DFT (r2SCAN) run on alpha-terbium(III) sulfide, at T = 600 K finished: intragrain lattice thermal conductivity along a for a grain size of 100 nm = 1.3 W/m·K, lattice thermal conductivity along the b axis within a single 100 nm grain = 1.9 W/m·K, κL along c in a single 100 nm grain = 1.2 W/m·K